First-principles data

When VWMo [C2/m] is calculated with DFT (r2SCAN), the width of the photon-energy range with hyperbolic dispersion is 0.00 eV and the mean ε2 over 800–2500 nm (interband only, no Drude term) is 41. When Sc<sub>2</sub>RhPdGa<sub>4</sub> [Amm2] is calculated with DFT (r2SCAN), the width of the photon-energy range with hyperbolic dispersion is 0.00 eV and the mean ε2 over 800–2500 nm (interband only, no Drude term) is 27.